When α-alumina (space group #167) is calculated with PBEsol, the cell volume (hexagonal axes, Z = 6) is 257.8 Å³.

We ran PET-MAD-S 1.6 (machine-learned potential) on indium gallium nitride (InGaN2) (space group #115) and found that its unit-cell volume is 106.9 Å³ and its number of formula units Z is 2.

When Ag10Ru(PO4)4F (space group #5) is calculated with r2SCANh, the unit cell volume (64 atoms) is 876.8 Å³.

When lanthanum diarsenide (LaAs2) (space group #14) is calculated with r2SCAN+rVV10, the volume of the conventional unit cell (Z = 4) is 301.0 Å³ and the volume per atom is 25.08 Å³.

We ran r2SCAN+U on CoF3 (space group Ccce) and found that its volume of the conventional unit cell is 805.1 Å³, its number of atoms in the cell is 64 and its volume per atom is 12.58 Å³.

We ran r²SCAN on Hf8In2C3N3 (space group #164) and found that its unit cell volume (16 atoms) is 233.4 Å³.

We ran r2SCAN+rVV10 on TiTeF8 (space group P21/c) and found that its unit-cell volume (40 atoms) is 570.4 Å³.

We ran PBE on PdPt3Ge2Si2 (space group #6) and found that its volume of the conventional unit cell is 128.6 Å³, its number of formula units Z is 1 and its volume per atom is 16.08 Å³.

When Ta7Co4B7Te2 (space group Cm) is calculated with r2SCAN+rVV10, the conventional cell volume is 524.4 Å³ and the number of atoms in the cell is 40.

We ran PET-OMat-S (machine-learned potential) on CaZrIr intermetallic (space group #129) and found that its unit cell volume is 150.2 Å³ and its number of formula units Z is 2.

When Nb2W8Mo intermetallic (space group #12) is calculated with PBEsol, the unit cell volume is 350.5 Å³ and the number of atoms in the cell is 22.

When sodium aurate (NaAuO2) (space group #14) is calculated with r²SCAN, the volume of the unit cell (Z = 2) is 110.7 Å³.

We ran LDA on Ta2Pb intermetallic (space group #139) and found that its volume of the unit cell (Z = 2) is 115.0 Å³.

We ran r2SCAN+rVV10 on potassium indium arsenide (K2InAs2) (space group #12) and found that its volume of the unit cell is 590.8 Å³ and its number of atoms in the cell is 20.

We ran BEEF-vdW on Pd3AgHg3 intermetallic (space group #12) and found that its volume of the unit cell is 528.7 Å³, its number of atoms in the cell is 28 and its volume per atom is 18.88 Å³.

When barium gallium selenide (BaGa2Se4) (space group #66) is calculated with HSE06, the unit-cell volume is 827.8 Å³ and the number of atoms in the cell is 28.

We ran LDA on K2HgF6 (space group Fm-3m) and found that its unit cell volume is 518.5 Å³ and its number of formula units Z is 4.

When SrCuIn3 intermetallic (space group #107) is calculated with PBEsol, the unit cell volume (10 atoms) is 241.9 Å³.

When Hf2Zr2O (space group P4/mmm) is calculated with BEEF-vdW, the volume of the unit cell (5 atoms) is 93.49 Å³ and the volume per atom is 18.70 Å³.

When CdPtO2(OH)2 (space group #15) is calculated with r2SCAN+rVV10, the volume of the unit cell (32 atoms) is 338.6 Å³.

We ran r²SCAN on ordered PtSn0.5Si0.5 (space group #31) and found that its cell volume V (8 atoms) is 138.4 Å³.

We ran SevenNet-0 (machine-learned potential) on SrGaSi (space group P-6m2) and found that its unit cell volume (Z = 1) is 72.55 Å³ and its volume per atom is 24.18 Å³.

We ran PBE on TeSeO4 (space group #46) and found that its unit-cell volume is 404.6 Å³ and its number of atoms in the cell is 24.

We ran MACE-MPA-0 (machine-learned potential) on hafnium niobium oxide (HfNbO4) (space group #115) and found that its volume of the conventional unit cell (Z = 1) is 66.34 Å³ and its volume per atom is 11.06 Å³.